DFT results

When La2Sc3Rh2 (space group C2/m) is calculated with r2SCAN meta-GGA, the resistivity times mean free path along worst axis is 22.1 ×10⁻¹⁶ Ω m² and the spin polarisation of current is 21 %.
We ran r2SCAN meta-GGA on NiPdGe (space group P4/nmm) and found that its resistivity times mean free path along worst axis is 30.8 ×10⁻¹⁶ Ω m².
When Sc3P2Se (space group P63/mmc) is calculated with r2SCAN meta-GGA, the resistivity times mean free path along worst axis is 431 ×10⁻¹⁶ Ω m².
We ran r2SCAN meta-GGA on WMoPt3 (space group C2/m) and found that its resistivity times mean free path along worst axis is 21.4 ×10⁻¹⁶ Ω m².